Computed values

We ran G0W0 with spin-orbit coupling on thortveitite-type Ca$_2$As$_2$O$_7$ (space group C2/m, #12) and found that its calculated band gap is 6.99 eV. We ran r²SCAN+rVV10 on Tl$_3$SCl (space group Pnma, #62) and found that its calculated band gap is 0.00 eV.